Calculated properties

[r2SCAN] Cu3SnP7 [P21/m]: energy above hull = 18 meV/atom, cohesive energy = 3.67 eV/atom, density = 4.50 g/cm³, formation energy with spin-orbit coupling = -0.153 eV/atom
[r2SCAN+U] TlInNpBr6 [P42nm]: formation energy = -1.29 eV/atom
[r2SCAN+rVV10 with HSE06 band edges] Zn4(P2S6)3 [C2/m], S vacancy, site 4i at 0.4 0 0.12 (remark: further charges may be stable; From another starting structure this defect rearranged the whole cell, so a lower form exists, its energies are upper limits, and its levels may be wrong): emission width at 300 K (hole capture at charge -1) = 0.65 eV
[r2SCAN with HSE06 band edges] Bi7Ta3O18 [P1], point defect N_O, site 1a at 0.12 0.51 0.43, in the growth that favours it most: formation energy with Fermi level at valence band top (charge +1) = 2.49 eV, formation energy with Fermi level at valence band top (charge 0) = 3.72 eV, formation energy with Fermi level at valence band top (charge -1) = 4.54 eV
[r2SCAN+rVV10] La6AsP5 [C2/m]: colour CIELAB (L*) = 63, colour CIELAB (a*) = 3, colour CIELAB (b*) = 1, colour CIELAB (C*) = 3
[r2SCAN+rVV10] SrGa2Se2S2 [Cccm]: rms displacement at 298 K (Sr, a) = 0.129 Å, rms displacement at 298 K (Sr, b) = 0.101 Å, rms displacement at 298 K (Sr, c) = 0.110 Å, rms displacement at 298 K (Ga, a) = 0.083 Å, rms displacement at 298 K (Ga, b) = 0.111 Å, rms displacement at 298 K (Ga, c) = 0.110 Å
[r2SCAN] SrSc2O4 [C2/c]: elastic constant (C11) = 267 GPa, elastic constant (C12) = 108 GPa, elastic constant (C13) = 77.0 GPa, elastic constant (C22) = 217 GPa, elastic constant (C23) = 63.9 GPa, elastic constant (C33) = 242 GPa
[r2SCAN] Co2Ge (dicobalt germanide) [Pnma]: rms displacement at 298 K (Co, a) = 0.075 Å, rms displacement at 298 K (Co, b) = 0.072 Å, rms displacement at 298 K (Co, c) = 0.071 Å, rms displacement at 298 K (Ge, a) = 0.080 Å, rms displacement at 298 K (Ge, b) = 0.064 Å, rms displacement at 298 K (Ge, c) = 0.072 Å
[r2SCAN] Zr5Sb3As [P63/mcm] (remark: metallic, and in good metals electrons carry most of the heat): electronic thermal conductivity by Wiedemann Franz at 300 K = 9.7 W/(m K), bulk over shear modulus = 2.08, longitudinal sound speed = 5.00 km/s, transverse sound speed = 2.71 km/s, mean sound speed = 3.02 km/s, Debye temperature = 324 K, minimum lattice thermal conductivity = 0.75 W/(m K)
[r2SCAN+rVV10] Ca9Sb3N2 [P-3m1]: elastic constant (C11) = 107 GPa, elastic constant (C12) = 25.1 GPa, elastic constant (C13) = 19.9 GPa, elastic constant (C33) = 111 GPa, elastic constant (C44) = 34.7 GPa, elastic constant (C14) = -7.5 GPa
[r2SCAN+rVV10] K3Ag3Ta2Se8 [C2/c]: band centre from the valence band top (filled shells, Se 4p) = -2.34 eV
[r2SCAN] TiZn2In [P4/mmm]: volume = 16.5 Å³/atom